First-principles data

Q: What does r²SCAN give for Sr2CaTaO6 in C2/m, No. 12?
A: The ΔE_hull is 102 meV per atom, the cohesive energy of the solid is 6.10 eV/atom, the electronic DOS g(EF) is 0.61 per eV per atom, the Sommerfeld constant without mass enhancement is 14.4 mJ/(mol K²), the density is 5.67 g/cm³ and the spin-orbit-corrected formation energy per atom is -3.037 eV/atom.

Q: What does r²SCAN give for amorphous Cu34Zr23P22Fe21 (remark: a learned potential made the glass)?
A: The vibrational entropy at 300 K is 3.79 k_B per atom and the ZPE is 35.6 meV per atom.

Task: estimate the PBEsol+DMFT result for TaRhCoZn in F-43m, No. 216 (ε_biax = +3.6% in the (110) plane, all other strains zero).
Answer: Sommerfeld coefficient γ 15.704 mJ/(mol K²)

Task: estimate the PBEsol+DMFT result for VPt3 in Pm-3m (+3% biaxial strain in the (001) plane).
Answer: Sommerfeld coefficient γ 44.08 mJ/(mol K²)

Q: What does r²SCAN+U give for Sr2Ti2O5 in C2/m?
A: The ΔE_hull is 72 meV per atom, the electronic DOS g(EF) is 0.11 per eV per atom, the Sommerfeld constant without mass enhancement is 2.25 mJ/(mol K²) and the density is 4.76 g/cm³.

Q: What does PBEsol+DMFT give for CaYRh4Sn2 in P-6m2, No. 187?
A: The Sommerfeld coefficient γ is 13.144 mJ/(mol K²).

Q: What does r²SCAN give for La3Co2Si4 in C2/m, No. 12?
A: The ΔE_hull is 67 meV per atom, the cohesive energy of the solid is 5.09 eV/atom, the electronic DOS g(EF) is 0.43 per eV per atom, the Sommerfeld constant without mass enhancement is 9.18 mJ/(mol K²) and the density is 5.92 g/cm³.

Task: estimate the r²SCAN result for HZO (HfZrO4) in P-4m2, No. 115.
Answer: equilibrium volume at 300 K 11.35 A^3/atom, density at 300 K 8.14 g/cm³, static bulk modulus 188 GPa, 0 K bulk modulus 182 GPa, 300 K bulk modulus 176 GPa and heat capacity Cp at 300 K 116.4 J/(mol K)

Q: What does PBEsol+DMFT give for Pt2Pd2Cd in Immm, No. 71?
A: The Sommerfeld coefficient γ is 9.745 mJ/(mol K²).

Task: estimate the PBEsol+DMFT result for TiWCSi in R3m, No. 160.
Answer: Sommerfeld coefficient γ 7.696 mJ/(mol K²)

Task: estimate the PET-OMat, harmonic, at constant volume, on a structure that the potential relaxed and DFT didn't result for InMoN2 in C2/m, No. 12.
Answer: lattice specific heat Cv at 298 K (harmonic phonons, ML potential) 79.6 J/(mol K)

Q: What does PBEsol+DMFT give for Mn3FeAl6 in Amm2, No. 38?
A: The Sommerfeld coefficient γ is 95.42 mJ/(mol K²).

Task: estimate the r²SCAN result for co-substituted Cu11Sb3 (Au on 11/22 Cu sites, Zn on 3/6 Sb sites).
Answer: relative volume change upon formation from the pure elements -4.50 %, ΔfH -0.0187 eV/atom and signed distance to the convex hull of competing phases (negative if stable) 0.068 eV/atom

Task: estimate the r²SCAN result for Na3U2TiS6 in C2/m, No. 12.
Answer: ΔE_hull 27 meV per atom, cohesive energy of the solid 4.74 eV/atom, electronic DOS g(EF) 0.26 per eV per atom, Sommerfeld constant without mass enhancement 7.4 mJ/(mol K²), density 4.95 g/cm³ and spin-orbit-corrected formation energy per atom -1.687 eV/atom

Task: estimate the r²SCAN+U result for SrLaFeSnO6 in Pc, No. 7.
Answer: phonon contribution to the entropy (T = 50 K) 14 J/(mol K), phonon contribution to the entropy (T = 100 K) 56 J/(mol K), phonon contribution to the entropy (T = 200 K) 147 J/(mol K), phonon contribution to the entropy (T = 298 K) 221 J/(mol K), phonon contribution to the entropy (T = 600 K) 376 J/(mol K) and phonon contribution to the entropy (T = 1000 K) 499 J/(mol K)

Q: What does PBEsol+DMFT give for Hf2PtPd in Cmmm?
A: The Sommerfeld coefficient γ is 7.988 mJ/(mol K²).